crystal	functional	remark	result
P4/nmm ZrSiS(001) on P-6m2 NbN(10-10)	r²SCAN+rVV10	-	W_sep 0.44 J m⁻²; shortest interatomic distance across the interface 3.10 Å; V_CPD -0.79 eV
β-Al0.5In0.25Ga1.25O3/β-AlxIn1−xGaO3 (x = 0.5) heterojunction on a (010) β-Ga2O3 substrate	a dielectric-dependent hybrid+SOC	this method failed a lab check: barrier for holes	valence band offset (first layer relative to the second layer) -0.134 eV